## TaRuAl [P6̄2m, no. 189]
MS1 results
formation enthalpy: -0.48 eV/atom

## RbNa2As [Pmmn]
r²SCAN+rVV10 shifted to the HSE06 gap results
refractive index n along [100] at λ = 589 nm: 2.81
refractive index n along [010] at λ = 589 nm: 2.86
refractive index along the c axis at 589 nm: 3.10

## maslovite (BiPtTe)
r²SCAN+rVV10 results
EFG V_zz (Bi): 55.0 ×10²¹ V/m²
Bi-site field-gradient asymmetry parameter: 0.00
Bi quadrupolar coupling constant C_Q (absolute value): 561 MHz
highest Bi NQR frequency: 93.5 MHz
EFG V_zz (Te): -7.67 ×10²¹ V/m²
Te-site field-gradient asymmetry parameter: 0.00

## VW₆Mo [P4/mmm, no. 123]
DFT-r2SCAN results
volume: 15.5 Å3/atom

## AlSiP [R3m, no. 160], +1.5% biaxial strain parallel to (112̄0)
PET-MAD-S 1.6 (machine-learned potential) results
strain energy per atom: 5.013 meV atom⁻¹
half-trace of the in-plane stress tensor (compression negative): 2.570 GPa

## La₂Y [P3̄m1, no. 164]
DFT-r2SCAN results
real part ε_1 of the complex permittivity for 633 nm light: -9.6
imaginary permittivity ε″ at 633 nm: 24

## BaSm2ZnO5 [Pnma]
r²SCAN shifted to the HSE06 gap results
remark: 4f levels left out
E_onset (direct absorption, α = 1/μm): 5.17 eV
calculated absorption edge offset above E_g: 0.62 eV
E_onset (direct absorption, α = 10/μm): 5.77 eV
α_dir(589 nm): 0.00 per μm
theoretical maximum power conversion efficiency of a 0.5 μm thick solar cell from direct absorption: 0.0 %

## SrGeCl6 [R-3m]
DFT-HSE06 results
remark: doubtful: it relaxed to a cell whose proportions differ from the given one's by over 8%
volume: 33.5 Å3/atom